DFT results

B20 PtAl / revPBE+D3 / heat of formation: -1.1 eV atom⁻¹ [measured: formation enthalpy -47.95 kcal/mol, or -1.04 eV/atom (298 K)]
ZnThO3 [Pnma] / r2SCAN / heat of formation: -3.0 eV atom⁻¹
SrPd2As2 [I4/mmm] / WC (remark: doubtful: it includes the strain energy of another functional's geometry) / heat of formation: -0.8 eV atom⁻¹
Hf3MoAs6 [P21/m] / r²SCAN+rVV10 / heat of formation: -0.7 eV atom⁻¹